Simulation summary

At the HISS level, Y3ScO6 (yttrium scandium oxide) (space group R-3) (+2% strain along the [11-20] axis, no transverse cell relaxation) shows a computed band gap of 6.92 eV.

At the r²SCAN level, Al2TeO6 (space group Pnnm) shows a computed band gap of 3.84 eV.

According to r²SCAN, Mg5Rh6Sb (magnesium rhodium antimonide) (space group Immm) has a computed band gap of 0.00 eV.

At the r²SCAN+U+rVV10 level, RbNiScCl6 (rubidium nickel scandium chloride) (space group P312) shows a computed band gap of 3.54 eV.